Computed values

Within r²SCAN+rVV10, a W2B(101) (I4/mcm)/Zr2InN(0001) (P63/mmc) stack is found to have an ideal work of separation of 5.02 J/m², a d_min (film–substrate) of 2.53 Å and a contact potential difference (CPD) of -0.22 eV.

Within r²SCAN+rVV10, a Ca4As2O(001) (I4/mmm)/BeS(110) (F-43m) stack is found to have an ideal work of separation of 0.565 J/m², a d_min (film–substrate) of 2.10 Å and an interface dipole barrier of -1.36 eV.

a Cd(10-10) (P63/mmc)/B13C2(01-15) (R-3m) stack was studied in r²SCAN+rVV10, where its ideal work of separation equals 2.04 J/m², its d_min (film–substrate) equals 2.26 Å and its contact potential difference (CPD) equals -1.35 eV.

P42/mnm MgF2(100) on R-3 ZnSnF6(11-20) was studied in r²SCAN+rVV10, where its ideal work of separation equals 1.26 J/m², its d_min (film–substrate) equals 1.92 Å and its interface dipole barrier equals 0.00961 eV.

Pm-3m HoRh(110) on P6/mmm YB2(10-11) was studied in r²SCAN+rVV10, where its ideal work of separation equals 3.00 J/m², its d_min (film–substrate) equals 2.64 Å and its contact potential difference (CPD) equals 0.473 eV.

Within r²SCAN+rVV10, an AlInAs2(100) (P-4m2) [zincblende (110)]/RbDyS2(10-14) (R-3m) stack is found to have an ideal work of separation of 0.647 J/m², a d_min (film–substrate) of 2.31 Å and an interface dipole barrier of 1.61 eV.

Within r²SCAN+rVV10, a Na3OCl(100) (Pm-3m)/SrTiO3(100) (Pm-3m) stack is found to have an ideal work of separation of 1.86 J/m², a d_min (film–substrate) of 1.86 Å and an interface dipole barrier of -2.62 eV.

a Pt(100) (Fm-3m)/PbS(100) (Fm-3m) stack was studied in r²SCAN+rVV10 (remark: this method failed a lab check: work of separation), where its ideal work of separation equals 2.03 J/m².

Within r²SCAN+rVV10, P63/mmc Mg(10-10) on Fm-3m NdTe(100) is found to have an ideal work of separation of 0.818 J/m², a d_min (film–substrate) of 3.24 Å and a contact potential difference (CPD) of 0.626 eV.

an AuSn4(010) (Ccce)/ZrO2(11-1) (P21/c) stack, coincidence cell 2 was studied in r²SCAN+rVV10 (remark: this method failed a lab check: work of separation), where its ideal work of separation equals 0.581 J/m².

Fm-3m HfN(100) on P212121 BaSiO3(001) was studied in r²SCAN+rVV10 (remark: this method failed a lab check: work of separation), where its ideal work of separation equals 0.785 J/m².

a MoSe2(0001) (P63/mmc)/ScPO4(100) (I41/amd) stack was studied in r²SCAN+rVV10, where its ideal work of separation equals 0.341 J/m², its d_min (film–substrate) equals 3.08 Å and its interface dipole barrier equals -0.134 eV.

P42/nmc ZrO2(100) on Pnnm PtO2(010) was studied in r²SCAN+rVV10, where its ideal work of separation equals 1.12 J/m², its d_min (film–substrate) equals 1.45 Å and its interface dipole barrier equals -3.06 eV.

Pnma YF3(010) on I4/mmm Ca4Sb2O(001) was studied in r²SCAN+rVV10, where its ideal work of separation equals 0.48 J/m², its d_min (film–substrate) equals 2.27 Å and its interface dipole barrier equals -0.07 eV.

Within r²SCAN+rVV10, a BiCuS2(001) (Pnma)/Sr2NI(10-14) (R-3m) stack is found to have an ideal work of separation of 0.85 J/m², a d_min (film–substrate) of 1.76 Å and an interface dipole barrier of 1.89 eV.

a Si(100) (Fd-3m)/SrBr2(001) (P4/n) stack was studied in r²SCAN+rVV10, where its ideal work of separation equals 0.69 J/m², its d_min (film–substrate) equals 2.48 Å and its interface dipole barrier equals 0.86 eV.

Within r²SCAN+rVV10, an InN(10-10) (P63mc)/CaCd2Sb2(10-11) (P-3m1) stack is found to have an ideal work of separation of 1.11 J/m², a d_min (film–substrate) of 2.15 Å and an interface dipole barrier of 0.68 eV.

a LaSe(100) (Fm-3m)/Pd16S7(110) (I-43m) stack was studied in r²SCAN+rVV10, where its ideal work of separation equals 2.48 J/m², its d_min (film–substrate) equals 2.48 Å and its contact potential difference (CPD) equals -2.63 eV.

Within r²SCAN+rVV10, P63mc CdSe(10-10) on R-3c Al2O3(0001) is found to have an ideal work of separation of 0.93 J/m², a d_min (film–substrate) of 2.31 Å and an interface dipole barrier of 1.80 eV.

Au(111) on N-ended Ti3AlN(111) (antiperovskite structure) was studied in r²SCAN+rVV10 (remark: this method failed its lab check), where its ideal work of separation equals 2.04 J/m² and its metal–substrate work of adhesion Wa (not exceeding 2σ_metal) equals 2.04 J/m².

a HfIr3(100) (Pm-3m)/Ba2NF(10-14) (R-3m) stack was studied in r²SCAN+rVV10 (remark: this method failed a lab check: work of separation), where its ideal work of separation equals 2.38 J/m².

Within r²SCAN+rVV10, an Ir(110) (Fm-3m)/AgCuS(010) (Cmcm) stack (remark: this method failed a lab check: work of separation) is found to have an ideal work of separation of 2.93 J/m².

Within r²SCAN+rVV10, P-4m2 Si3Ge(112) [diamond structure (110)] on P-4m2 CdZnTe2(100) [zincblende (110)] is found to have an ideal work of separation of 1.21 J/m², a d_min (film–substrate) of 2.32 Å and an interface dipole barrier of 0.54 eV.

TiAl(101) on IrO2(101) (rutile structure) was studied in r²SCAN+rVV10 (remark: this method failed its lab check), where its ideal work of separation equals 5.28 J/m², its metal–substrate work of adhesion Wa (not exceeding 2σ_metal) equals 4.09 J/m² and its wetting angle θ equals 0 degrees.

Within r²SCAN+rVV10, a KTbS2(10-14) (R-3m)/MgCl2(0001) (P-3m1) stack is found to have an ideal work of separation of 0.199 J/m², a d_min (film–substrate) of 3.27 Å and an interface dipole barrier of 0.243 eV.

a Mg(0001) (P63/mmc)/Hf3AlN(001) (Cmcm) stack was studied in r²SCAN+rVV10, where its ideal work of separation equals 2.31 J/m², its d_min (film–substrate) equals 2.84 Å and its contact potential difference (CPD) equals -0.101 eV.

Within r²SCAN+rVV10, a BN(0001) (P63/mmc)/AlP(110) (F-43m) stack is found to have an ideal work of separation of 0.26 J/m², a d_min (film–substrate) of 3.40 Å and an interface dipole barrier of -0.25 eV.

P6/mmm TaB2(0001) on P-43m Cu3VSe4(110) was studied in r²SCAN+rVV10 (remark: this method failed a lab check: work of separation), where its ideal work of separation equals 2.54 J/m².

a ZnV2O6(10-1) (C2/m)/ZnCO3(10-14) (R-3c) stack was studied in r²SCAN+rVV10, where its ideal work of separation equals 0.62 J/m², its d_min (film–substrate) equals 2.04 Å and its interface dipole barrier equals 0.27 eV.

W-terminated WC(0001) with a Co(0001) overlayer was studied in r²SCAN+rVV10 (remark: this method failed its lab check), where its ideal work of separation equals 5.11 J/m², its metal–substrate work of adhesion Wa (not exceeding 2σ_metal) equals 5.10 J/m² and its wetting angle θ equals 0 degrees.

F-43m GaN(110) on Pm-3m LaAlO3(110) was studied in r²SCAN+rVV10, where its ideal work of separation equals 2.28 J/m², its d_min (film–substrate) equals 1.86 Å and its interface dipole barrier equals 0.776 eV.

Within r²SCAN+rVV10, Fm-3m TaN(100) on Fm-3m Rh2P(100) is found to have an ideal work of separation of 3.74 J/m², a d_min (film–substrate) of 2.31 Å and a contact potential difference (CPD) of -1.53 eV.